Calculations on orthorhombic CuPt₂Ni₂ (space group Immm) with r2SCAN yield an abs. cross section per particle volume (small sphere in water, 400–700 nm) of 15 μm²/μm³ and an abs. cross section per particle volume (small sphere in water, 700–1350 nm) of 3.0 μm²/μm³.
Calculations on tetragonal Ag₂ScCa₂ (space group P4/mbm) with r2SCAN yield an abs. cross section per particle volume (small sphere in water, 400–700 nm) of 29 μm²/μm³ and an abs. cross section per particle volume (small sphere in water, 700–1350 nm) of 5.5 μm²/μm³.